tetragonal Mg3SnTe4 in I-42m, No. 121 by DFT-LDA => unit cell volume 569.8 Å³, number of formula units Z 2
Y2ScPt7P3 in I-4m2 by r²SCAN => unit cell volume 443.0 Å³, number of atoms in the cell 26
rhombohedral PdCo2Sn4 in R-3m, No. 166 by r²SCAN => unit cell volume (hexagonal axes) 395.4 Å³, number of formula units Z 3
Gd3Co2Zn in P4/mmm by PET-OMat-S (machine-learned potential) => unit cell volume 125.5 Å³, number of formula units Z 1